Within DFT-r2SCAN, Zr2ZnGa3 [#69] is found to have a mean ε2 over 800–2500 nm (interband only, no Drude term) of 25.
WPd2Au [#123] was studied in DFT-r2SCAN, where its mean ε2 over 800–2500 nm (interband only, no Drude term) equals 37.
Ta2Pt [#69] was studied in DFT-r2SCAN, where its mean ε2 over 800–2500 nm (interband only, no Drude term) equals 29.
Within DFT-r2SCAN, CaPt2 [#194] is found to have a mean ε2 over 800–2500 nm (interband only, no Drude term) of 43.
Within DFT-r2SCAN, Au8Zn3In2 [#65] is found to have a mean ε2 over 800–2500 nm (interband only, no Drude term) of 38.
Within DFT-r2SCAN, V2B [#70] is found to have a mean ε2 over 800–2500 nm (interband only, no Drude term) of 40.
Sc3Ni2Ga9 [#71] was studied in DFT-r2SCAN, where its mean ε2 over 800–2500 nm (interband only, no Drude term) equals 31.
Within DFT-r2SCAN, Zr2AlSi [#11] is found to have a mean ε2 over 800–2500 nm (interband only, no Drude term) of 23.
Within r²SCAN+rVV10, In3Se [#44] is found to have a mean ε2 over 800–2500 nm (interband only, no Drude term) of 24.
Within DFT-r2SCAN, RhIr2Al8 [Immm] is found to have a mean ε2 over 800–2500 nm (interband only, no Drude term) of 29.
Within DFT-r2SCAN, ScRhGaAl4 [#123] is found to have a mean ε2 over 800–2500 nm (interband only, no Drude term) of 19.
Within DFT-r2SCAN, Ba4SrAg5 [#123] is found to have a mean ε2 over 800–2500 nm (interband only, no Drude term) of 5.2.
Ba2AgAs3 [Fmmm] was studied in r²SCAN+rVV10, where its mean ε2 over 800–2500 nm (interband only, no Drude term) equals 10.
Ag6AuIn2 [#12] was studied in DFT-r2SCAN, where its mean ε2 over 800–2500 nm (interband only, no Drude term) equals 31.
Within DFT-r2SCAN, La3Ni2Rh2As4 [#164] is found to have a mean ε2 over 800–2500 nm (interband only, no Drude term) of 22.
Within DFT-r2SCAN, Ag6AlSb [#123] is found to have a mean ε2 over 800–2500 nm (interband only, no Drude term) of 46.
LaNiGe3 [Cmmm] was studied in DFT-r2SCAN, where its mean ε2 over 800–2500 nm (interband only, no Drude term) equals 30.
Hf4CuC3 [#194] was studied in DFT-r2SCAN, where its mean ε2 over 800–2500 nm (interband only, no Drude term) equals 32.
Within DFT-r2SCAN, Rh2Cu5 [#15] is found to have a mean ε2 over 800–2500 nm (interband only, no Drude term) of 54.
InTaS2 [P63/mmc] was studied in r²SCAN+rVV10, where its mean ε2 over 800–2500 nm (interband only, no Drude term) equals 19.
Within DFT-r2SCAN, ScB2C2 [Pbam] is found to have a mean ε2 over 800–2500 nm (interband only, no Drude term) of 5.9.
Within DFT-r2SCAN, MoPt2Si3 [#26] is found to have a mean ε2 over 800–2500 nm (interband only, no Drude term) of 9.6.
Ti3TaMn2 [#123] was studied in DFT-r2SCAN, where its mean ε2 over 800–2500 nm (interband only, no Drude term) equals 39.
Within DFT-r2SCAN, AcRu2Si2 [#139] is found to have a mean ε2 over 800–2500 nm (interband only, no Drude term) of 18.